Simulation summary

Co3S4 (Fd-3m) by SevenNet-l3i5 (machine-learned potential) -> cell volume V 803.0 Å³, number of formula units Z 8
In2PbCl2Br2 (C2/m) by rVV10 -> cell volume V (Z = 2) 468.5 Å³, volume per atom 33.47 Å³
MgIn5O8 (F-43m) by DFT (PBEsol) -> cell volume V 758.7 Å³, number of atoms in the cell 56, volume per atom 13.55 Å³
GeC (P63/mmc) by PBE+D3(BJ) -> cell volume V (Z = 2) 70.84 Å³
SnSiO4 (Pmn21) by r2SCAN meta-GGA -> cell volume V 118.7 Å³, number of atoms in the cell 12
ZnO (R3m) by rigid-ion Morse (force field) -> cell volume V (hexagonal axes, Z = 9) 209.6 Å³
TaW2 (Fd-3m) by r²SCAN-L -> cell volume V 418.9 Å³, number of formula units Z 8
δ-YH2 (Fm-3m) by DFT (PBEsol) -> cell volume V (12 atoms) 136.6 Å³, volume per atom 11.38 Å³
LaIn6 (P4/nbm) by PET-OMat-S (machine-learned potential) -> cell volume V 393.6 Å³, number of atoms in the cell 14
ordered Cd0.6Hg0.4Te (R3m) by PET-OMAD-S+D3(BJ) (machine-learned potential) -> cell volume V (hexagonal axes) 993.9 Å³, number of atoms in the cell 30, volume per atom 33.13 Å³
VFe (C2/c) by r2SCAN meta-GGA (remark: doubtful) -> cell volume V 99.18 Å³, number of atoms in the cell 8
L12 Pt3Ga by DFT (PBEsol) -> cell volume V (4 atoms) 58.68 Å³
CuNiGe3O8 (Cm) by HISS -> cell volume V 262.1 Å³, number of atoms in the cell 26
Ta2V3 (Fmmm) by HSE06 hybrid DFT -> cell volume V (Z = 4) 303.6 Å³, volume per atom 15.18 Å³
LaRh4Cu (P-6m2) by r2SCAN meta-GGA -> cell volume V 101.5 Å³, number of formula units Z 1
LuAl3N4 (P3m1) by DFT (PBEsol) -> cell volume V 94.71 Å³, number of formula units Z 1
La12Zn5In (Immm) by r2SCAN meta-GGA -> cell volume V (36 atoms) 1124 Å³, volume per atom 31.23 Å³
rock-salt InAs (Fm-3m) by DFT (PBE) -> cell volume V (8 atoms) 190.2 Å³
antifluorite Ag2Te (Fm-3m) by r²SCAN+rVV10 -> cell volume V (12 atoms) 293.4 Å³
LiAgO (Cmmm) by r²SCAN-L -> cell volume V 145.9 Å³, number of formula units Z 4, volume per atom 12.16 Å³
NaFeNb2O6 (P42/nmc) by r2SCAN meta-GGA -> cell volume V 450.8 Å³, number of atoms in the cell 40, volume per atom 11.27 Å³
Ca4CdSn2 (R-3m) by DFT-LDA -> cell volume V (hexagonal axes, 21 atoms) 605.4 Å³, volume per atom 28.83 Å³
Pb5CdSe3S3 (P4/mmm) by r2SCAN meta-GGA -> cell volume V 326.2 Å³, number of atoms in the cell 12, volume per atom 27.18 Å³
Tl5P3S3 (Pmm2) by r2SCAN meta-GGA -> cell volume V (Z = 1) 315.2 Å³
NbVO2F6 (Amm2) by r²SCAN+rVV10 -> cell volume V (20 atoms) 247.0 Å³
Cu2MnHfS4 (Pc) by r²SCAN+rVV10 -> cell volume V 572.8 Å³, number of atoms in the cell 32
KCo2Hg9 (P6/mmm) by DFT (PBEsol) (remark: doubtful: it relaxed to a cell whose proportions differ from the given one's by over 8%) -> cell volume V (12 atoms) 245.1 Å³
Hf2Pt3S7Se3 (Cm) by PET-OMat-S+D3(BJ) (machine-learned potential) -> cell volume V (30 atoms) 611.7 Å³
Mo3Si2 (P4/mbm) by r2SCAN meta-GGA -> cell volume V (10 atoms) 142.3 Å³
ilmenite-type NaNbO3 (R-3) by r2SCAN meta-GGA -> cell volume V (hexagonal axes, 30 atoms) 384.0 Å³, volume per atom 12.80 Å³
CuZn2AlSe4 (I-42m) by r²SCAN+rVV10 -> cell volume V 350.2 Å³, number of atoms in the cell 16
KAuGe2 (P4/mmm) by HSE06 hybrid DFT -> cell volume V (4 atoms) 180.9 Å³